Compound  Symmetry  Functional  Result  expt.
AgVO3·H2O  Pnma  r2SCAN+rVV10  modulus of elasticity in shear 15.4 GPa; Young's modulus E 39.2 GPa; lateral contraction ratio ν 0.27; mass density 4.01 g/cm³; inverse volume compressibility 21.9 GPa; universal anisotropy 3.6  -
Y2Pt5Au  Pbam  r2SCAN  modulus of elasticity in shear 73.2 GPa; Young's modulus E 193 GPa; lateral contraction ratio ν 0.32; mass density 16 g/cm³; inverse volume compressibility 176 GPa; universal anisotropy 0.31  -
La2Ni2Cd  Cmmm  r2SCAN+rVV10  modulus of elasticity in shear 22 GPa; Young's modulus E 59 GPa  -
BaCrP2O7  P-1  r2SCAN+U  modulus of elasticity in shear 24.8 GPa; Young's modulus E 65.5 GPa; lateral contraction ratio ν 0.32; mass density 4.15 g/cm³; inverse volume compressibility 48.2 GPa; universal anisotropy 4.9  -
Mn4ZnGaN2  P-6m2  r2SCAN  modulus of elasticity in shear 69.3 GPa; Young's modulus E 164 GPa; lateral contraction ratio ν 0.18; mass density 6.69 g/cm³; inverse volume compressibility 84.9 GPa; universal anisotropy 0.04  -
Cu3MnSe2S2  C2  r2SCAN  modulus of elasticity in shear 15.8 GPa; Young's modulus E 44.1 GPa; lateral contraction ratio ν 0.40; mass density 5.01 g/cm³; inverse volume compressibility 71.8 GPa; universal anisotropy 1.0  -
NiGe (nickel germanide)  Cmcm  r2SCAN  modulus of elasticity in shear 43 GPa; Young's modulus E 118 GPa  -
Ba5PdSe4  I4/mmm  r2SCAN+rVV10  modulus of elasticity in shear 22.0 GPa; Young's modulus E 55.6 GPa; lateral contraction ratio ν 0.26; mass density 5.18 g/cm³; inverse volume compressibility 38.9 GPa; universal anisotropy 1.2  -
LuAg4  I4/m  r2SCAN  modulus of elasticity in shear 33.8 GPa; Young's modulus E 91.0 GPa; lateral contraction ratio ν 0.35; mass density 10.8 g/cm³; inverse volume compressibility 98.2 GPa; universal anisotropy 1.9  -
Ba2AgAuSb2  P-6m2  r2SCAN+rVV10  modulus of elasticity in shear 30.6 GPa; Young's modulus E 76.2 GPa; lateral contraction ratio ν 0.24; mass density 7.38 g/cm³; inverse volume compressibility 46.8 GPa; universal anisotropy 0.31  -
NaLi2BO3  P21/c  r2SCAN  modulus of elasticity in shear 38.5 GPa; Young's modulus E 97.6 GPa; lateral contraction ratio ν 0.27; mass density 2.36 g/cm³; inverse volume compressibility 68.3 GPa; universal anisotropy 0.48  density = 2.28 g/cm³ (single crystal, directly measured density)
Ti3O3N2  Cmcm  r2SCAN  modulus of elasticity in shear 91.8 GPa; Young's modulus E 238 GPa; lateral contraction ratio ν 0.30; mass density 3.99 g/cm³; inverse volume compressibility 195 GPa; universal anisotropy 0.65  -
Sc4Bi3Te  Cmmm  PBEsol  modulus of elasticity in shear 36 GPa; Young's modulus E 91 GPa  -
Y6Rh2C  P21/c  r2SCAN  modulus of elasticity in shear 26.7 GPa; Young's modulus E 70.5 GPa; lateral contraction ratio ν 0.32; mass density 5.70 g/cm³; inverse volume compressibility 64.0 GPa; universal anisotropy 0.30  -
PdRhTiSe4  Cm  r2SCAN  modulus of elasticity in shear 17.2 GPa; Young's modulus E 48.4 GPa; lateral contraction ratio ν 0.40; mass density 7.02 g/cm³; inverse volume compressibility 82.7 GPa; universal anisotropy 24  -
Ca2Au3ZnGa4  P-4m2  r2SCAN  modulus of elasticity in shear 21.8 GPa; Young's modulus E 60.0 GPa; lateral contraction ratio ν 0.38; mass density 8.49 g/cm³; inverse volume compressibility 79.2 GPa; universal anisotropy 0.40  -
CaZn3Al2  P6/mmm  r2SCAN  modulus of elasticity in shear 38 GPa; Young's modulus E 97 GPa  -
SrCo2Ga  P63/mmc  r2SCAN  modulus of elasticity in shear 29.0 GPa; Young's modulus E 76.8 GPa; lateral contraction ratio ν 0.33; mass density 5.62 g/cm³; inverse volume compressibility 69.0 GPa; universal anisotropy 8.0  -
W2FeB2  P4/mbm  r2SCAN  modulus of elasticity in shear 199 GPa; Young's modulus E 493 GPa  -
Be2Ge5N8  Pnma  r2SCAN  modulus of elasticity in shear 117 GPa; Young's modulus E 285 GPa  -
K17Fe5O16  Cm  r2SCAN+U  modulus of elasticity in shear 22.0 GPa; Young's modulus E 56.9 GPa; lateral contraction ratio ν 0.30; mass density 2.84 g/cm³; inverse volume compressibility 46.2 GPa; universal anisotropy 0.14  -
La4AuTe3  Cmmm  r2SCAN+rVV10  modulus of elasticity in shear 25.6 GPa; Young's modulus E 67.0 GPa; lateral contraction ratio ν 0.31; mass density 7.15 g/cm³; inverse volume compressibility 58.9 GPa; universal anisotropy 2.1  -
CaVSbO6  P-31c  r2SCAN  modulus of elasticity in shear 50.1 GPa; Young's modulus E 131 GPa; lateral contraction ratio ν 0.31; mass density 4.52 g/cm³; inverse volume compressibility 99.7 GPa; universal anisotropy 1.2  -
Ti2CrIr2CuAl2  P-4m2  r2SCAN  modulus of elasticity in shear 88.4 GPa; Young's modulus E 229 GPa; lateral contraction ratio ν 0.29; mass density 9.64 g/cm³; inverse volume compressibility 185 GPa; universal anisotropy 1.3  -